Calculated properties

At the PET-MAD-S 1.6 (machine-learned potential) level, Nb5Ni [Cmmm] shows a cell volume V (12 atoms) of 202.1 Å³.
According to r2SCAN, rhombohedral Ga2Hf5N3 [R-3m] has a cell volume V (hexagonal axes, Z = 3) of 438.0 Å³.
At the PBEsol level, orthorhombic calcium dibromide shows a cell volume V of 191.5 Å³ and a number of atoms in the cell of 6.
According to MACE-MPA-0 (machine-learned potential), orthorhombic Pb2Sn2S2TeSe [Pmm2] has a cell volume V of 481.1 Å³ and a number of formula units Z of 2.
According to HSE06, rhombohedral Rb2KAu3Bi2 [R-3m] has a cell volume V (hexagonal axes) of 835.3 Å³, a number of formula units Z of 3 and a volume per atom of 34.81 Å³.
At the r2SCAN level, tetragonal PbCaTi2O6 [I-42m] shows a cell volume V (20 atoms) of 234.1 Å³.
At the PBE level, CrB-type nickel monoboride shows a cell volume V of 64.72 Å³, a number of formula units Z of 4 and a volume per atom of 8.090 Å³.
According to PBEsol, rhombohedral CsScC2S6 [R-3] has a cell volume V (hexagonal axes) of 765.6 Å³ and a number of formula units Z of 3.
At the PET-MAD-S 1.6 (machine-learned potential) level, tetragonal Pt6InBi [P4/mmm] shows a cell volume V (8 atoms) of 135.5 Å³.
According to LDA, monoclinic HfTiSe4 [P2/m] has a cell volume V of 128.6 Å³ and a number of formula units Z of 1.
At the r2SCAN level, cubic In7AlAs8 [F-43m] shows a cell volume V of 1774 Å³, a number of formula units Z of 4 and a volume per atom of 27.72 Å³.
At the r2SCAN level, orthorhombic MnCmSe3 [Cmcm] shows a cell volume V of 452.6 Å³, a number of atoms in the cell of 20 and a volume per atom of 22.63 Å³.